Simulation summary

Gd2 La1 Pb9 [P-3m1] / HISS (remark: another spin order may be lower) / net magnetic moment 14.55 μB/formula unit
Sb2 Se3 V3 [P-62m] / DFT (LDA) (remark: another spin order may be lower) / net magnetic moment 3.59 μB/formula unit
Ti2V2SnC3 [P63/mmc] / DFT (r2SCAN) (remark: the magnetic order is undecided) / net moment per formula unit 1.48 μB
Cd1 Tl2 Zr1 [P4/mmm] / DFT (r2SCAN) / net moment per formula unit 0.00 μB
B4 Ca2 Rh5 [Fmmm] / DFT (r2SCAN) / total magnetic moment 0.00 μB/formula unit
Ge2 Ta2 Tc5 [I4/mmm] / DFT (r2SCAN) / magnetic moment per formula unit 0.00 μB
MgBe3Te4 [Pmn21] / hybrid DFT (HSE06) / total magnetic moment 0.00 μB/formula unit
Br1 Cl2 In1 Rb2 [Immm] / optB86b-vdW / M_tot 0.00 μB per formula unit
F6 Hg1 Rb2 [I4/mmm] / DFT (r2SCAN) / magnetic moment 0.00 μB/formula unit
Ag8 Ge4 Hg3 Mo1 S8 Te8 [P1] / r²SCAN+rVV10 / net moment 0.00 μB/formula unit
Cd1 Ga4 Sb4 Te1 [Imm2] / DFT (r2SCAN) / magnetic moment per formula unit 0.00 μB
Cl4 Hg3 O1 [P213] / DFT (r2SCAN) / magnetic moment per formula unit 0.00 μB
rock-salt CeO / r²SCAN+U / magnetic moment 0.00 μB/formula unit
C32H28Br2CuN4 [P-1] / r²SCAN+rVV10 / magnetic moment 1.00 μB per formula unit
Cu4 Hf1 O4 [Pcca] / r²SCAN+rVV10 / total spin moment 0.00 μB/formula unit
S2 Zr1 [Fd-3m] / r²SCAN+rVV10 / magnetic moment 0.00 μB per formula unit
Ge6 Lu4 Rh7 [Im-3m] / DFT-PBE / total spin moment 0.00 μB per formula unit
skutterudite CeRu4Sb12 / DFT-PBE (remark: in its own antiferromagnetic order) / net magnetic moment 0.00 μB per formula unit
P4 Rh6 Sc1 [P-6] / DFT (r2SCAN) / total spin moment 0.00 μB per formula unit
Ga1 Ge1 Hf1 [Cmcm] / DFT (r2SCAN) / total spin moment 0.00 μB per formula unit
LiAlSiO4 [I-4] / r²SCAN+D4 / magnetic moment 0.00 μB per formula unit
Ga2 Mo1 O8 Sb1 [Cmmm] / DFT (r2SCAN) (remark: not the ground state; doubtful: two programs disagree under PBEsol) / total magnetic moment 1.00 μB/formula unit
Fe1 Hf1 Mn1 Rh1 [F-43m] / DFT-PBEsol (remark: another spin order may be lower) / magnetic moment per formula unit 4.30 μB
Ca2Sn2Si3O12 [I41/acd] / r²SCANh / magnetic moment 0.00 μB per formula unit